Simulation summary

| Compound | Symmetry | Case | Functional | Result |
|---|---|---|---|---|
| YLuV2Se8 | I-4 | +0.75% biaxial strain in the (001) plane | hybrid DFT (HSE06) | computed direct band gap 0.880 eV |
| AuRb5I4 | I4/mmm, No. 139 | - | TASK | computed direct band gap 5.113 eV |
| AlGa4N2P3 | - | slab model of the (11-20) surface, about 7 Å thick (on the ordered crystal's own axes), with Sb for the outermost P | TM | computed direct band gap 1.247 eV |
| B2PAs | P-4m2, No. 115 | -3.6% uniaxial strain along [100] | rMS-RPBEl | computed direct band gap 1.090 eV |
| MgGeIn2Ga2O8 | Cm | - | hybrid DFT (HSE06) | computed direct band gap 3.315 eV |
| high-temperature tetragonal NbPO5 | - | - | DSH | computed direct band gap 6.695 eV |
| Cd3O2Cl2 | P21/c, No. 14 | - | DFT (PBEsol) | computed direct band gap 1.293 eV |
| CuRb2Cs3SbP | R3m, No. 160 | - | GW (G0W0 from HSE06) | computed direct band gap 2.344 eV |
| Hf2SrBaO6 | P4/mmm, No. 123 | - | AM05 | computed direct band gap 3.946 eV |
| RbN3 | P4/mmm, No. 123 | on the lattice of CsN3 | DD-RSH-CAM | computed direct band gap 7.295 eV |
| AlGa2La2As5 | I-4m2, No. 119 | - | hybrid DFT (HSE06) | computed direct band gap 0.457 eV |
| Zn2Cd4MgTe7 | Imm2, No. 44 | +2% uniaxial strain along [100], other dimensions held | DFT (r2SCAN) | computed direct band gap 1.317 eV |
| Mg2BeZnSe4 | I-42m | - | hybrid DFT (HSE06) | computed direct band gap 3.287 eV |
| Ge3SiO8 | Cmmm, No. 65 | - | DD-RSH-CAM | computed direct band gap 6.280 eV |
| In5P4As | I-4m2, No. 119 | - | r2SCAN+SOC | computed direct band gap 0.765 eV |
| Al2PSb(11-20) surface | R3m, No. 160 | 10.3 Å film | hybrid DFT (HSE06) | computed direct band gap 1.461 eV |
| PtSnZrS6 | P3m1, No. 156 | - | r2SCAN+rVV10 | computed direct band gap 1.492 eV |
| Sr4GeTeI2 | P2/m, No. 10 | +3% uniaxial strain along [100] | HISS | computed direct band gap 0.762 eV; strain-induced change in total energy 4.135 meV per atom; uniaxial stress (tension positive) 1.119 GPa |
| SnGa4Se8 | R3m, No. 160 | - | hybrid DFT (HSE06) | computed direct band gap 0.658 eV |
| CO2-III | - | at 8 GPa | r2SCAN+D3(BJ) | computed direct band gap 7.894 eV |
| AgCl3 | R-3m, No. 166 | - | evGW0@r2SCAN | computed direct band gap 2.533 eV |
| In2Mg3P4 | C2/c, No. 15 | at 6 GPa | PBE0 | computed direct band gap 2.493 eV |
| YLiSSe | R3m, No. 160 | - | MS1 | computed direct band gap 3.323 eV |
| Ga2Ru | Fddd, No. 70 | at 1.5 GPa | revPBE0 | computed direct band gap 2.149 eV |